ordered AlSb0.5As0.5 (space group I-42d); AMSET without the carriers' screening of phonons (r2SCAN's bands fitted to HSE06's, with spin-orbit coupling); mobility of holes at 600 K by AMSET: 76 cm²/(V s); peak power factor with holes at 600 K by AMSET: 29.4 μW/(cm K²); Seebeck coefficient with 10¹⁹ holes per cm³ at 600 K by AMSET: 384 μV/K; peak figure of merit with holes at 600 K for an assumed lattice: 0.90; mobility of holes at 600 K by AMSET along the second-best axis: 72 cm²/(V s); rate at which polar phonons scatter holes in the pure crystal at 600 K: 35.6 per ps
ordered InTe0.5Se0.5 (space group P-6m2); AMSET without the carriers' screening of phonons (r2SCAN's bands fitted to HSE06's, with spin-orbit coupling); mobility of holes at 600 K by AMSET: 58 cm²/(V s); peak power factor with holes at 600 K by AMSET: 6.8 μW/(cm K²); Seebeck coefficient with 10¹⁹ holes per cm³ at 600 K by AMSET: 279 μV/K; peak figure of merit with holes at 600 K for an assumed lattice: 0.34; mobility of holes at 600 K by AMSET along the second-best axis: 18 cm²/(V s); rate at which polar phonons scatter holes in the pure crystal at 600 K: 85.4 per ps
AgCu2VSe4 (space group P-42m), temperature: 600, bands: hse06, carriers: holes, doping: 19; AMSET without the carriers' screening of phonons (r2SCAN's bands fitted to HSE06's, with spin-orbit coupling); mobility of holes at 600 K by AMSET: 46 cm²/(V s); mobility of holes at 600 K by AMSET along the second-best axis: 35 cm²/(V s); share of polar phonons in the pure crystal's scattering of holes at 600 K: 87 %; rate at which polar phonons scatter holes in the pure crystal at 600 K: 42.2 per ps; mobility with 10¹⁹ holes per cm³ at 600 K by AMSET: 28 cm²/(V s); conductivity with 10¹⁹ holes per cm³ at 600 K by AMSET: 44 S/cm